Computed values

Calculations on BaCrF6 (R-3m) (+1% biaxial strain in the (0001) plane) with DFT (PBEsol) yield a DOS near E_F (about ±0.2 eV) of 0.918 states/eV per atom, a spin polarization P close to the Fermi level of 100 %, a largest local spin magnetic moment μ_spin of 1.695 μ_B, a strain energy of 1.007 meV/atom and a mean biaxial stress (tension positive) of 1.062 GPa.
With SCAN, we obtain for cubic SnCoMn2 (F-43m) (-2% biaxial strain parallel to (111)) a DOS near E_F (about ±0.2 eV) of 0.423 states/eV per atom and an average band velocity magnitude at E_F of 4.634 10⁵ m/s.
Calculations on tetragonal FeRuLaSi2 (I-4m2) with r2SCAN meta-GGA yield a DOS near E_F (about ±0.2 eV) of 0.502 states/eV per atom, a Hill shear modulus of 75.77 GPa, an aggregate Young's modulus Y (VRH) of 187.5 GPa, a C11 of 245.2 GPa, a C12 of 108.8 GPa and a C13 of 67.99 GPa.
Calculations on monoclinic AlAgSr2(010) (P2_1/m) (slab thickness = 9.3 Å) with DFT-LDA yield a DOS near E_F (about ±0.2 eV) of 0.763 states/eV per atom.
Calculations on 2H-tantalum(IV) telluride with LDA (VWN) yield a DOS near E_F (about ±0.2 eV) of 0.892 states/eV per atom.
With SCAN, we obtain for orthorhombic MoW2TaN4 (Pmm2) a DOS near E_F (about ±0.2 eV) of 0.407 states/eV per atom.
With DFT (PBEsol), we obtain for Pb2GeSn (P3m1) (-2.4% biaxial strain in the (0001) plane) a DOS near E_F (about ±0.2 eV) of 0.191 states/eV per atom, a strain energy of 9.923 meV/atom and a mean biaxial stress (tension positive) of -1.953 GPa.
Calculations on tetragonal AgSr2O4 (I4/mmm) with HSE06 hybrid DFT yield a DOS near E_F (about ±0.2 eV) of 0.057 states/eV per atom.
Calculations on trigonal Sn2CdSe2Te (P3m1) with optB86b-vdW yield a DOS near E_F (about ±0.2 eV) of 0.043 states/eV per atom.
With TASK, we obtain for rocksalt gallium monotelluride a DOS near E_F (about ±0.2 eV) of 0.378 states/eV per atom and an average band velocity magnitude at E_F of 11.77 10⁵ m/s.
With DFT (PBEsol), we obtain for tetragonal Ti5CN4(001) (I4/mmm) (slab thickness = 10.6 Å) a DOS near E_F (about ±0.2 eV) of 0.517 states/eV per atom.
Calculations on rhombohedral Sn2Fe3 (R-3m) (pressurized to 3 GPa) with mBEEF yield a DOS near E_F (about ±0.2 eV) of 0.420 states/eV per atom, a spin polarization P close to the Fermi level of -1.12 % and a largest local spin magnetic moment μ_spin of 2.350 μ_B. Measurements on Sn2Fe3 (rhombohedral, R-3m) at ambient pressure find an ordered moment of 2.02 μB (for Fe, 4.2 K).
With DFT-LDA, we obtain for rhombohedral Sn2GePb7 (R3m) a DOS near E_F (about ±0.2 eV) of 0.227 states/eV per atom.
Calculations on monoclinic ordered Ge1.5Si0.5C (Cm) with r2SCAN-L yield a DOS near E_F (about ±0.2 eV) of 0.060 states/eV per atom.
Calculations on tetragonal GaFeLa2C (P4/mmm) with DFT (PBEsol) yield a DOS near E_F (about ±0.2 eV) of 0.616 states/eV per atom, a spin polarization P close to the Fermi level of 3.11 % and a largest local spin magnetic moment μ_spin of 0.612 μ_B.
Calculations on rhombohedral NiCoFe2(11-20) (R3m) (slab thickness = 6.2 Å) with HISS (remark: doubtful: the cells may differ in a second way, such as a distortion that only some of them made, so their differences needn't come from the stated change) yield a DOS near E_F (about ±0.2 eV) of 0.172 states/eV per atom and a spin polarization P close to the Fermi level of 43.14 %.
Calculations on RhCu2Ga (P4/mmm) (+1% uniaxial strain along [110]) with r2SCAN+SOC yield a DOS near E_F (about ±0.2 eV) of 0.218 states/eV per atom, an average band velocity magnitude at E_F of 6.865 10⁵ m/s, a strain energy of 0.926 meV/atom and a uniaxial normal stress (compression negative) of 2.444 GPa.
Calculations on orthorhombic Fe2ReSi3 (Cmmm) (constrained to the MnFe2Si3 lattice) with MS-B86bl yield a DOS near E_F (about ±0.2 eV) of 0.491 states/eV per atom, a spin polarization P close to the Fermi level of -21.68 % and a largest local spin magnetic moment μ_spin of 1.702 μ_B.
Calculations on Ti2TaMoNi2 (P4mm) with HSE06 hybrid DFT yield a DOS near E_F (about ±0.2 eV) of 0.727 states/eV per atom.
Calculations on tetragonal Mg4Ca3 (I4/mmm) with r2SCAN-L (remark: doubtful) yield a DOS near E_F (about ±0.2 eV) of 0.556 states/eV per atom.
With LDA (VWN), we obtain for tetragonal ordered W0.5Mo0.5Pt (P4/mmm) a DOS near E_F (about ±0.2 eV) of 0.835 states/eV per atom and an average band velocity magnitude at E_F of 3.189 10⁵ m/s.
Calculations on hexagonal HoTeH (P-6m2) with BEEF-vdW (remark: not the ground state) yield a DOS near E_F (about ±0.2 eV) of 2.072 states/eV per atom, an average band velocity magnitude at E_F of 0.693 10⁵ m/s, a spin polarization P close to the Fermi level of -77.06 % and a largest local spin magnetic moment μ_spin of 3.580 μ_B.
Calculations on monoclinic In4La3Mg2 (C2/m) with SG4 yield a DOS near E_F (about ±0.2 eV) of 0.647 states/eV per atom.
Calculations on Pt2Au (I4/mmm) with HSE06 hybrid DFT yield a DOS near E_F (about ±0.2 eV) of 0.874 states/eV per atom and an average band velocity magnitude at E_F of 4.806 10⁵ m/s.